DFT results

| formula | symmetry | theory | remark | result |
|---|---|---|---|---|
| intermetallic TiFe₂Ni₉ | P4/mmm | r2SCAN | - | real part of the dielectric constant at a wavelength of 633 nm -10; imaginary part of the dielectric function at 633 nm 37 |
| CrSTe | P3m1 | r2SCAN+rVV10 | - | spectral extent of optical hyperbolicity 0.19 eV; average imaginary part of the interband relative permittivity (800–2500 nm) 13 |
| BaSrAg2As2 | P-3m1 | r2SCAN with spin–orbit coupling | The undoped crystal's own electrons and holes change the coefficient by 10 μV/K or more up to 10¹⁸ per cm³ at 600 K and up to 10¹⁹ at 900 K, and the second set's often at heavier doping and lower temperature too. Those values hang on the gap, and on giving electrons and holes the same relaxation time. r2SCAN usually makes a gap too narrow. HSE06 gives these bands a gap of 0.52 eV | relaxation-time-normalized electrical conductivity of the undoped crystal parallel to the a axis at 300 K 0.0052 ×10¹⁸ per Ω m s; relaxation-time-normalized electrical conductivity of the undoped crystal parallel to the a axis at 600 K 0.25 ×10¹⁸ per Ω m s; relaxation-time-normalized electrical conductivity of the undoped crystal parallel to the a axis at 900 K 1.5 ×10¹⁸ per Ω m s; ratio of c-axis electrical conductivity to relaxation time at 300 K without doping 0.00065 ×10¹⁸ per Ω m s; ratio of c-axis electrical conductivity to relaxation time at 600 K without doping 0.035 ×10¹⁸ per Ω m s; ratio of c-axis electrical conductivity to relaxation time at 900 K without doping 0.21 ×10¹⁸ per Ω m s |
| strontium indium oxide (Sr₆In₂O) | Fm3̄m | TM | - | near-Fermi-level density of states (DOS, window half-width ≈ 0.2 eV) 1.198 states/eV per atom |